Simulation summary

## fcc Ir
PBEsol results
unit-cell volume (4 atoms): 56.19 Å³

## PbNa2P4O12 (P4/nbm)
HSE06 results
unit-cell volume: 499.7 Å³
number of formula units Z: 2

## Al3InP4 (Cm)
r²SCAN results
unit cell volume: 348.0 Å³
number of formula units Z: 2
volume per atom: 21.75 Å³

## NiPtGe (Pnma)
r²SCAN results
unit cell volume (12 atoms): 162.6 Å³
volume per atom: 13.55 Å³

## W2Co3Rh3 (Pm)
r²SCAN results
cell volume: 103.8 Å³
number of formula units Z: 1

## LaSr3SbTe3 (P4/mmm)
r2SCAN+rVV10 results
cell volume (8 atoms): 290.6 Å³

## fcc Ga
PBE+D3 results
volume of the conventional unit cell (4 atoms): 73.05 Å³

## DyMn6Ge4Si2 (P6/mmm)
PBE results
unit cell volume (Z = 1): 183.4 Å³

## ordered Mo0.75W0.25Te2 (P-6m2)
r2SCAN+rVV10 results
cell volume (12 atoms): 339.5 Å³

## Zn4Pt5Fe (P4/mmm)
r2SCAN+rVV10 results
volume of the unit cell (10 atoms): 139.5 Å³

## ZnYCsTe3 (Cmcm)
r²SCAN results
unit cell volume (24 atoms): 886.3 Å³

## Te3Bi4 (R-3m)
rev-vdW-DF2 results
volume of the unit cell (hexagonal axes): 1471 Å³
number of formula units Z: 6
volume per atom: 35.03 Å³

## InAsSe (P2_1/m)
r2SCAN+rVV10 results
cell volume V (Z = 2): 156.1 Å³

## CdGeIn2O5 (P3m1)
r2SCAN+rVV10 results
unit-cell volume (9 atoms): 119.0 Å³

## TaTlK2Se4 (I-42m)
rev-vdW-DF2 results
unit cell volume: 506.4 Å³
number of formula units Z: 2

## CsCl-type LaZn (Pm-3m)
AM05 results
volume of the unit cell: 50.21 Å³
number of formula units Z: 1

## TaZr5 (P-62m)
EAM (force field) results
cell volume V (Z = 1): 134.2 Å³

## HgRbKTe (F-43m)
PBEsol results
volume of the unit cell (Z = 4): 579.2 Å³

## CoCu2Sr2O2S2 (I4/mmm)
MACE-MPA-0 (machine-learned potential) results
remark: doubtful: it relaxed to a cell whose proportions differ from the given one's by over 8%
unit cell volume (18 atoms): 288.6 Å³

## Sn2In3RhSr3 (P-62m)
r²SCAN results
unit cell volume (Z = 1): 248.8 Å³

## Cs4Na2Li2TeSe3 (Fmm2)
MS-PBEl results
cell volume (48 atoms): 1684 Å³

## CaO2 (Pa-3)
r²SCAN results
volume of the unit cell (Z = 4): 158.5 Å³

## Li2HCl3 (R-3m)
vdW-DF-cx results
cell volume V (hexagonal axes): 311.9 Å³
number of atoms in the cell: 18
volume per atom: 17.33 Å³

## V3Nb2Si3 (Ibam)
r²SCAN results
cell volume V (32 atoms): 453.1 Å³